Simulation summary

Crystal	Space group	Functional	Result
TiS2	P-3m1	DFT-r2SCAN	volume of the conventional unit cell 60.60 Å³; number of atoms in the cell 3; volume per atom 20.20 Å³
Cd$_4$TeSe$_2$S	P$\bar{4}$2m	PBEsol+D3(BJ)	volume of the conventional unit cell 222.7 Å³; number of atoms in the cell 8